Calculated properties

In<sub>2</sub>TeS (space group Cm, No. 8) by PET-MAD-S 1.6 (machine-learned potential) -> unit cell volume 930.0 Å³, number of formula units Z 8
InB<sub>5</sub>N<sub>4</sub>P<sub>2</sub> (space group Cm, No. 8) by PBE+D3(BJ) -> cell volume V (Z = 2) 284.6 Å³, volume per atom 11.86 Å³
In<sub>2</sub>AgLiTe<sub>4</sub> (space group I-4, No. 82) by r2SCAN meta-GGA -> unit cell volume (Z = 2) 539.2 Å³
Sr3ZnN (space group Pm-3m) by r2SCAN meta-GGA -> unit cell volume 143.5 Å³, number of formula units Z 1
RbFe2Bi2 (space group I4/mmm) by DFT (PBEsol) -> volume of the conventional unit cell (Z = 2) 243.7 Å³
C6H14O5 (space group C2) by rVV10 -> volume of the unit cell (Z = 2) 383.2 Å³
Mo<sub>2</sub>ZrS<sub>8</sub> (space group C2/m, No. 12) by r2SCAN+rVV10 -> volume of the unit cell 500.7 Å³, number of atoms in the cell 22
Cu<sub>2</sub>B<sub>2</sub>Te<sub>3</sub>S (space group C2, No. 5) by PET-OMat-S (machine-learned potential) -> unit cell volume 315.9 Å³, number of formula units Z 2, volume per atom 19.74 Å³
LiCl (space group I4/mmm, No. 139) by r2SCAN+rVV10 -> cell volume V (8 atoms) 156.6 Å³
TaRbF<sub>3</sub> (space group Pm-3m, No. 221) by r2SCAN+D3(BJ) (remark: doubtful: the cells may be in different spin or electronic states, so their differences needn't come from the stated change) -> unit-cell volume (5 atoms) 79.19 Å³
Mn (space group Fmmm, No. 69) by CHGNet 0.3.0 (machine-learned potential) -> unit cell volume 43.79 Å³, number of atoms in the cell 4, volume per atom 10.95 Å³
PdPtFe<sub>2</sub> (space group P4/mmm, No. 123) by DFT-LDA -> cell volume (Z = 1) 51.60 Å³, volume per atom 12.90 Å³